Simulation summary

| formula | symmetry | method | remark | result |
|---|---|---|---|---|
| Al2 Ru5 | R-3m, No. 166 | DFT-HSE06 | doubtful | unit cell volume (hexagonal axes) 292.5 Å³; number of formula units Z 3 |
| Fe1 Mg1 Pt2 | P4/mmm, No. 123 | MACE-MPA-0 (machine-learned potential) | - | unit cell volume 60.02 Å³; number of atoms in the cell 4 |
| Sr2FeWSe6 | Fm-3m | DFT-r2SCAN | - | unit cell volume (Z = 4) 1002 Å³; volume per atom 25.04 Å³ |
| N3 Na1 W1 Zn1 | Cmme, No. 67 | DFT-r2SCAN | - | unit cell volume 380.9 Å³; number of formula units Z 4 |
| orthorhombic CsAgCl2 | - | DFT-PBEsol | - | unit cell volume 457.3 Å³; number of atoms in the cell 16 |
| As3 Bi1 Mn2 Sr2 | Imm2, No. 44 | DFT-r2SCAN | - | unit cell volume 400.3 Å³; number of atoms in the cell 16 |
| Ce1 Cl8 Fe2 | C2/m, No. 12 | r²SCAN+U+rVV10 | - | unit cell volume 596.6 Å³; number of formula units Z 2 |
| CdZnSSe | P3m1 | DFT-r2SCAN | - | unit cell volume 95.73 Å³; number of atoms in the cell 4 |
| Cu3Si2 | R-3m | MACE-MPA-0 (machine-learned potential) | - | unit cell volume (hexagonal axes, 15 atoms) 190.0 Å³ |
| C1 Sc3 | P-3m1, No. 164 | DFT-r2SCAN | - | unit cell volume 78.76 Å³; number of formula units Z 1 |
| Sn2GeSi | R3m | PET-MAD-S 1.6 (machine-learned potential) | - | unit cell volume (hexagonal axes) 338.1 Å³; number of formula units Z 3 |
| Pd1 Pt1 Si1 | F-43m, No. 216 | DFT-r2SCAN | - | unit cell volume (Z = 4) 184.1 Å³; volume per atom 15.34 Å³ |
| Hf1 Se2 Ta1 Te2 | P-3m1, No. 164 | optB88-vdW | - | unit cell volume 159.0 Å³; number of formula units Z 1 |
| Cd6 Hf1 O8 | Fm-3m, No. 225 | DFT-r2SCAN | - | unit cell volume (Z = 4) 827.3 Å³; volume per atom 13.79 Å³ |
| Be12 Ta1 | I4/mmm, No. 139 | PET-OMat-S (machine-learned potential) | - | unit cell volume (26 atoms) 224.6 Å³ |
| Ba1 O6 Sc2 Zr1 | R32, No. 155 | PBE+U+D3(BJ)-ATM | - | unit cell volume (hexagonal axes) 396.7 Å³; number of formula units Z 3 |
| La2 Lu4 O9 | C2/m, No. 12 | DFT-PBE | - | unit cell volume (30 atoms) 436.5 Å³; volume per atom 14.55 Å³ |
| 3R-WSe2 | - | r²SCAN+D3(BJ)-ATM | - | unit cell volume (hexagonal axes, 9 atoms) 187.8 Å³ |
| As2 Mg1 Te1 Y2 | P4/nmm, No. 129 | r²SCAN+rVV10 | - | unit cell volume 299.5 Å³; number of atoms in the cell 12 |
| ZnCdOS | Cc | r²SCAN+D3(BJ) | - | unit cell volume 276.3 Å³; number of atoms in the cell 16 |
| Mo2 S8 Ta1 V1 | Pmm2, No. 25 | rVV10 | - | unit cell volume (12 atoms) 225.0 Å³ |
| rock salt CdTe | - | DFT-r2SCAN | - | unit cell volume (8 atoms) 225.2 Å³ |
| (NH4)2Fe3(P2O7)2·2H2O | P21/c | r²SCAN+U+rVV10 | - | unit cell volume 694.9 Å³; number of atoms in the cell 74 |
| Ag2 Cu3 | P4/mmm, No. 123 | DFT-PBEsol | - | unit cell volume (10 atoms) 134.9 Å³; volume per atom 13.49 Å³ |